Q: What does HSE06+D3 give for TaW2ReS8 (Cmcm)?
A: The calculated smallest direct band-gap energy E$_{g}$,dir is 1.84 eV and the theoretical density is 8.11 g/cm3.

Q: What does r2SCAN+rVV10 give for orthorhombic CsTbMgTe$_{3}$ (#63)?
A: The volume is 37.2 Å³/atom.

Q: What does r2SCAN with HSE06 band edges give for Sn incorporated on the Sb sublattice in monoclinic IrSb$_{2}$ (#14) (Wyckoff position 4e at (0.35, 0.13, 0.62))?
A: The (0/−1) level relative to the valence band maximum is 0.01 eV and the (0/−1) level's depth below the conduction band minimum is 0.76 eV.

Task: estimate the DFT-r2SCAN result for orthorhombic Mg$_{2}$SnGeN$_{4}$ (#31) (uniaxially strained by -1% along [100]).
Answer: lowest optical phonon frequency at Γ (imaginary shown as negative) 105.8 cm-1, mean clamped-ion dielectric constant 5.092 and orientationally averaged refractive index in the long-wavelength limit 2.256

Q: What does DFT-r2SCAN give for monoclinic Mg$_{2}$Rh$_{2}$In$_{3}$ (#12)?
A: The ħω_p is 4.62 eV, the root-mean-square Fermi velocity is 6.78 ×10⁵ m/s, the ρ$_{0λ}$ product is 16.5 ×10⁻¹⁶ Ω m², the lowest Drude plasma frequency is 3.51 eV, the ω$_{p}$,max is 5.12 eV and the best-axis ρλ is 13.8 ×10⁻¹⁶ Ω m².

Task: estimate the r2SCAN + spin-orbit coupling result for orthorhombic V$_{2}$NiPd$_{3}$ (#25).
Answer: orbital magnetic moment of nickel with spins along c 0.025 Bohr magnetons

Task: estimate the HISS result for rhombohedral Mg$_{2}$CoZn$_{3}$ (#166).
Answer: volume 15.0 Å³/atom

Q: What does r2SCAN+U give for rhombohedral Ni$_{2}$PdTiO$_{6}$ (#146) (for T = 300 K)?
A: The lattice contribution to the thermal conductivity is 15 W/m-K, the κ$_{lat}$ without phonon-isotope scattering is 15 W/m-K, the lattice thermal conductivity κ$_{L}$ for 100 nm grains is 8.1 W/m-K, the phonon thermal diffusivity is 4.8 mm²/s, the isochoric heat capacity per unit volume is 3.11 MJ/(m³ K) and the anharmonic phonon line width in % of frequency (heat-capacity-weighted average) is 1.5.

Q: What does DFT-r2SCAN give for monoclinic Mg$_{16}$AuZn$_{12}$ (#8)?
A: The ħω_p is 4.15 eV, the root-mean-square Fermi velocity is 6.16 ×10⁵ m/s, the ρ$_{0λ}$ product is 19.3 ×10⁻¹⁶ Ω m², the lowest Drude plasma frequency is 3.87 eV, the ω$_{p}$,max is 4.32 eV and the best-axis ρλ is 18.3 ×10⁻¹⁶ Ω m².

Q: What does DFT-r2SCAN give for cubic Ni$_{24}$Ru$_{3}$OsZn$_{4}$ (#221)?
A: The largest atomic magnetic moment is 1.46 Bohr magnetons, the saturation magnetization is 0.66 T, the spin polarization ratio at the Fermi energy (absolute value) is 46 % and the energy by which FM order is favored over the best competing order is 18 meV per magnetic atom.

Q: What does DFT-r2SCAN give for hexagonal BaGaAsO (#186)?
A: The formation energy relative to the convex hull is 0.0 meV/atom, the cohesive energy per atom is 4.41 eV per atom and the theoretical density is 5.37 g/cm3.

Q: What does DFT-HSE06 give for Ruddlesden-Popper Sr$_{2}$TiO$_{4}$?
A: The calculated smallest direct band-gap energy E$_{g}$,dir is 3.71 eV.

Q: What does DFT-HSE06 give for Gd7BiNb8O32 (C2)?
A: The calculated SOC-corrected band gap is 4.48 eV.

Q: What does r2SCAN+rVV10 give for rhombohedral BaYS$_{2}$ (#166)?
A: The orbital-resolved DOS at E$_{F}$ for Ba 5d (eV⁻¹ per Ba atom) is 0.56, the orbital-resolved DOS at E$_{F}$ for Y 4d (eV⁻¹ per Y atom) is 0.68 and the orbital-resolved DOS at E$_{F}$ for S 3p (eV⁻¹ per S atom) is 0.053.

Q: What does r2SCAN+D3(BJ) give for trigonal Cr$_{2}$S$_{3}$Se (#156) (at p = 2 GPa)?
A: The lowest optical phonon frequency at Γ (imaginary shown as negative) is 33.26 cm-1.

Task: estimate the DFT-HSE06 result for Mo2Nb3N5 (P-6m2).
Answer: calculated band-gap energy 0.00 eV

Q: What does DFT-r2SCAN give for ZrCo2Ga3 (P6/mmm) (remark: The state that began with all its spins parallel has lost its moments, and lies 9.2 meV per spin above this order in r2SCAN, which is far less than parallel spins do in the model. So its spins don't follow the model, and none of these values can be relied on)?
A: The critical temperature for antiferromagnetic order is 68 K, the molecular-field ordering temperature is 115 K and the energy width of the spin-wave spectrum is 216 meV.

Task: estimate the r2SCAN+U result for Rb2CeCrO4 (P-3m1).
Answer: calculated E$_{g}$ (insulating spin channel) 3.91 eV

Q: What does r2SCAN + spin-orbit coupling give for n-type carriers in 10H-ZnS?
A: The absolute Seebeck coefficient S(T = 900 K) at doping level N = 1e+18 cm⁻³ is -438 μV/K, the absolute Seebeck coefficient S(T = 900 K) at doping level N = 1e+19 cm⁻³ is -245 μV/K and the absolute Seebeck coefficient S(T = 900 K) at doping level N = 1e+20 cm⁻³ is -89 μV/K.

Q: What does DFT-r2SCAN give for SrIr2Sn2 (I4/mmm)?
A: The N(E$_{F}$) with SOC is 0.28 per eV per atom.

Task: estimate the DFT-r2SCAN result for hexagonal TiNi$_{3}$Ge$_{2}$ (#194) (uniaxially strained by -2.4% along [0001]).
Answer: calculated band-gap energy 0.00 eV

Task: estimate the DFT-r2SCAN result for hexagonal Ti$_{6}$CrSn$_{2}$ (#189).
Answer: ⟨μ$_{spin}$(Cr)⟩ within atomic spheres 2.07 Bohr magnetons

Task: estimate the DFT-r2SCAN result for rhombohedral BiMo$_{6}$Se$_{8}$ (#148).
Answer: unscreened Drude plasma energy 1.44 eV, lowest bare plasma energy over all polarisations 1.24 eV, position of the lowest plasmon resonance 21.46 eV, absorptance averaged over the solar spectrum in the opaque limit 55 %, visible transmittance T$_{vis}$ at a film thickness of 10 nm 27 % and hyperbolic window width 0.00 eV

Q: What does DFT-HSE06 give for monoclinic C$_{10}$H$_{16}$O$_{3}$ (#4)?
A: The calculated smallest direct band-gap energy E$_{g}$,dir is 5.83 eV and the calculated SOC-corrected band gap is 5.79 eV.